In₂Se₃ [P3̄m1, No. 164] by r2SCAN+rVV10 => percent a-axis strain at 1% volumetric strain 0.14, per cent change in c-axis length for a unit-cell volume change of 1 per cent 0.72